{"formula": "Pt (111) coating on HfSiO4 (100)", "xc": "r2SCAN+rVV10", "remark": "this method failed a lab check: a work of adhesion's change between two substrates", "W_sep [J m⁻²]": 0.91, "metal–substrate work of adhesion W_a (not exceeding 2σ_metal) [J m⁻²]": 0.91, "contact angle [deg]": 125}
{"formula": "SnSO", "sg": "P21212, no. 18", "case": "on the lattice of PbSO", "xc": "r2SCAN+rVV10", "remark": "without LO-TO splitting", "highest phonon wavenumber at q = 0 (without LO–TO splitting) [cm-1]": 561}
{"formula": "Rh3PO7", "sg": "R3m", "case": "on the lattice of Co3PO7", "xc": "DFT (r2SCAN)", "theoretical energy band gap [eV]": 0.00}
{"formula": "Sc3SnC2", "sg": "P63/mmc, no. 194", "xc": "SevenNet-l3i5 (machine-learned potential)", "arithmetic mean of the Voigt and Reuss shear moduli [GPa]": 57.99, "Hill Young's modulus E_H [GPa]": 144.3, "elastic stiffness c11 [GPa]": 180.1, "elastic stiffness c12 [GPa]": 62.29, "elastic stiffness c13 [GPa]": 56.08, "elastic stiffness c33 [GPa]": 144.0}
{"formula": "C20H14F4O4", "sg": "P-1, no. 2", "xc": "r2SCAN+rVV10", "average QTAIM atomic volume of C [Å³]": 9.6, "average QTAIM atomic volume of H [Å³]": 5.8, "average QTAIM atomic volume of O [Å³]": 14.9, "average QTAIM atomic volume of F [Å³]": 16.1}
{"formula": "ZrIrIn5", "sg": "P4/mmm, no. 123", "xc": "DFT (r2SCAN)", "C11 [GPa]": 159, "C12 [GPa]": 56.6, "C13 [GPa]": 75.1, "C33 [GPa]": 145, "C44 [GPa]": 33.3, "C66 [GPa]": 33.0}
{"formula": "C12H12CdI2N2", "sg": "C2/c", "xc": "r2SCAN+rVV10", "Bader partial charge averaged over N sites [e]": -1.20, "Bader partial charge averaged over H sites [e]": 0.18, "Bader partial charge averaged over Cd sites [e]": 1.01, "Bader partial charge averaged over C sites [e]": 0.03, "Bader partial charge averaged over I sites [e]": -0.58}
{"formula": "Sr3Ag2Sn7", "sg": "P2/m, no. 10", "xc": "DFT (r2SCAN)", "Re(ε) at 633 nm": -7.8, "imaginary part of the dielectric function at 633 nm": 16}
{"formula": "SrAu2Sn", "sg": "P63/mmc", "xc": "DFT (r2SCAN)", "ε″ (interband, 3 eV)": 9.8, "ε″ (interband, 5 eV)": 4.4}
{"formula": "FrAlP2S7", "sg": "C2", "xc": "r2SCAN+rVV10", "electron effective mass at 15° from the normal to the bc plane [m0]": 0.73, "electron effective mass along a direction 15° from [001] [m0]": 2.7, "m_e*[010] [m0]": 3.0}
{"formula": "Sr4GeTeI2", "sg": "P2/m, no. 10", "case": "+3% uniaxial strain along [100]", "xc": "DFT (r2SCAN)", "elastic strain energy [meV/atom]": 4.186, "uniaxial normal stress (compression negative) [GPa]": 1.139}
{"formula": "La10Si17", "sg": "Imm2, no. 44", "xc": "DFT (r2SCAN)", "bulk elastic modulus [GPa]": 78}